Within DFT (PBEsol), MoIr (P4/mmm) is found to have a S(298.15 K) of 66.48 J/(mol K). Within r²SCAN+rVV10, Y₂BiS (R3̄m) is found to have an energy above hull (E_hull) of 80 meV per atom, a cohesive energy Ec of 5.22 eV atom⁻¹, an electronic density of states at the Fermi level N(EF) of 0.42 per eV per atom, a Sommerfeld parameter γ from the bare DOS at EF of 3.92 mJ/(mol K²), a crystallographic density Dx of 6.76 g/cm³ and a formation energy with SOC of -1.636 eV atom⁻¹.